Formula; Space group; System; Method; Result
cubic WV₄Ti; F4̄3m; (001) biaxial strain, ε∥ = +2%, ε⊥ = 0; r2SCAN; wavenumber of the lowest-lying optical phonon at the Brillouin zone centre (negative if imaginary) 106.2 cm^-1
tetragonal Zn₂AgZr₃; P4/mmm; (001) biaxial strain, ε∥ = +1.6%, ε⊥ = 0; r2SCAN; wavenumber of the lowest-lying optical phonon at the Brillouin zone centre (negative if imaginary) 77.88 cm^-1
LuSbI6; C2; -1% biaxial strain in the (001) plane; rVV10; wavenumber of the lowest-lying optical phonon at the Brillouin zone centre (negative if imaginary) 36.26 cm^-1
tetragonal ordered CdS₀.₂₅Se₀.₂₅Te₀.₅; P4̄2m; [001]–[100] shear strain: +4.5%; PET-OMAD-S+D3(BJ) (machine-learned potential); wavenumber of the lowest-lying optical phonon at the Brillouin zone centre (negative if imaginary) 29.45 cm^-1
orthorhombic YCaC₄; Cmmm; +3% [001] uniaxial strain; r2SCAN; wavenumber of the lowest-lying optical phonon at the Brillouin zone centre (negative if imaginary) 97.84 cm^-1
monoclinic PdCsBr₃; C2/m; -; PBEsol; wavenumber of the lowest-lying optical phonon at the Brillouin zone centre (negative if imaginary) 22.77 cm^-1
Ni3PdAg; C2/c; -; PET-OMat-S (machine-learned potential); wavenumber of the lowest-lying optical phonon at the Brillouin zone centre (negative if imaginary) 67.22 cm^-1
monoclinic RbPBr₆; C2/m; biaxial ε∥ = +1.5%, (001) plane; HSE06; wavenumber of the lowest-lying optical phonon at the Brillouin zone centre (negative if imaginary) 22.45 cm^-1
CdSnBe2Te4; C2; -; PET-MAD-S 1.6 (machine-learned potential); wavenumber of the lowest-lying optical phonon at the Brillouin zone centre (negative if imaginary) 32.95 cm^-1
CsVBr6; C2/m; on the lattice of CsVCl6; r2SCAN; wavenumber of the lowest-lying optical phonon at the Brillouin zone centre (negative if imaginary) 22.41 cm^-1
tetragonal ordered Sr₀.₅Ca₀.₅HfN₂; P4mm; (001) biaxial strain, ε∥ = +1.6%, ε⊥ = 0; r2SCAN; "wavenumber of the lowest-lying optical phonon at the Brillouin zone centre (negative if imaginary) -81.45 cm^-1; mean electronic dielectric constant ε∞ 5.999; n∞ (orientational average) 2.449; extraordinary minus ordinary refractive index 0.027"
monoclinic BiInO₄; P2/c; (001) biaxial strain, ε∥ = +3%, ε⊥ = 0; PET-OMAD-S (machine-learned potential); wavenumber of the lowest-lying optical phonon at the Brillouin zone centre (negative if imaginary) 94.61 cm^-1